Task: estimate the DFT-LDA result for trigonal GeI2 (No. 156).
Answer: frequency of the lowest Γ-point optical mode (negative values denote imaginary frequencies) 16.22 cm⁻¹

Task: estimate the DFT (PBEsol) result for the trigonal RuIrPd (11-20) surface (No. 156) (t_film = 4.1 Å).
Answer: surface formation energy 2.91 J/m²

Q: What does r2SCAN meta-GGA give for tetragonal Ca2FeAuN (No. 123)?
A: The unscreened plasma frequency is 3.25 eV, the root-mean-square Fermi velocity is 3.01 ×10⁵ m/s, the ρλ is 16.6 ×10⁻¹⁶ Ω m², the smallest principal plasma frequency is 2.79 eV, the largest principal plasma frequency is 4.01 eV and the ρ0λ along the best axis is 14.6 ×10⁻¹⁶ Ω m².

Task: estimate the r2SCAN+rVV10 result for a neutral O vacancy in antiperovskite Sr3SnO (Pm-3m) (O-rich).
Answer: defect formation enthalpy ΔHf 7.13 eV

Task: estimate the r2SCAN+rVV10 result for cubic V4GeSn3 (No. 215) (remark: not the ground state).
Answer: net magnetic moment μ 1.41 μ_B/atom

Q: What does r2SCAN meta-GGA give for Pd6SiAs2 (P-62m)?
A: The atomic volume is 15.0 Å³/atom.

Q: What does r2SCAN meta-GGA give for trigonal VAlGe (No. 153)?
A: The per-atom electron population of the occupied V(3d) states is 4.1, the centre of gravity of the occupied V 3d states with respect to the Fermi energy is -1.43 eV, the per-atom electron population of the occupied Al(3p) states is 2.1, the centre of gravity of the occupied Al 3p states with respect to the Fermi energy is -4.10 eV, the per-atom electron population of the occupied Ge(4s) states is 1.3 and the centre of gravity of the occupied Ge 4s states with respect to the Fermi energy is -8.57 eV.

Q: What does r2SCAN meta-GGA give for cubic KMoO3 (No. 221)?
A: The atomic volume is 12.0 Å³/atom.